DFT results

| Compound | Symmetry | Case | Theory | Remark | Result |
|---|---|---|---|---|---|
| Ba3HfMn2O9 | P-3m1 | +3% shear strain between [0001] and [11-20] | r2SCAN | - | mean nearest-neighbour distance 2.101 Å; distance from barium to the closest atom in its first coordination shell 2.720 Å; longest Ba bond length in the first coordination shell 2.918 Å |
| Ir3Ga | I4/mmm, No. 139 | - | r2SCAN | - | V/N 14.2 A^3/atom |
| Ba3Pd4Sn2 | C2/m | - | r2SCAN | - | intensity reflection coefficient at 450 nm 41 %; intensity reflection coefficient at 550 nm 50 %; intensity reflection coefficient at 633 nm 48 %; intensity reflection coefficient at 650 nm 48 % |
| film of InGaAs2 (100) [zincblende (110)] on Ge (110) | - | - | r²SCAN+rVV10 | - | ideal work of separation (W_sep) 2.03 J m-2; minimum interfacial distance 2.44 Å; interface dipole potential -0.0671 eV |
| plutonium selenide | R-3m, No. 166 | - | r2SCAN | - | intensity reflection coefficient at 450 nm 20 %; intensity reflection coefficient at 550 nm 33 %; intensity reflection coefficient at 633 nm 49 %; intensity reflection coefficient at 650 nm 50 % |
| MnRuIr4 | Pmmm, No. 47 | - | r²SCAN + spin-orbit coupling | - | manganese orbital moment m_orb for S ∥ a 0.092 Bohr magnetons; orbital moment μL of Mn for spins parallel to the c axis 0.074 Bohr magnetons |
| monoclinic iron monogermanide | - | at 600 kelvin | r2SCAN | metallic, and in good metals electrons carry most of the heat; the lattice part leaves out scattering by electrons, so may be too high | lattice thermal conductivity 2.4 W/(m K); κ_lat without phonon-isotope scattering 2.4 W/(m K); lattice contribution to the thermal conductivity with 100 nm grains 2.1 W/(m K); phonon thermal diffusivity Dph 0.84 mm²/s; CV per unit volume 2.87 MJ/(m³ K); heat-capacity-weighted mean anharmonic linewidth relative to frequency (%) 3.9 |
| chalcopyrite-type BeSiP2 | - | P antisite on the Si site (P_Si) | r²SCAN with HSE06 band edges | - | number of unpaired electrons per defect of charge +1 0.00; number of unpaired electrons per defect of charge 0 1 |
| interstitial F at the NiSi(100)/Si(111) interface | - | sheet concentration of 0.65×10¹⁴ atoms/cm² | r2SCAN | another sort of site lies lower; the contact is strongly strained; an idealized interface; this method failed its lab check | dopant segregation energy (interface minus Si bulk) -1.29 eV; dopant energy at the interface relative to that in bulk NiSi -2.83 eV |
| HfNbTe4 | P-3m1 | - | r²SCAN+rVV10 | - | total magnetic moment per atom 0.09 μB/atom |
| NbMo5 (131) surface | Cmmm, No. 65 | - | r²SCAN+rVV10 | - | work function φ 4.59 eV |
| RbKFe2Br8 | P-1 | - | r²SCAN+U+rVV10 | - | largest on-site spin moment (sphere-integrated) 3.89 Bohr magnetons |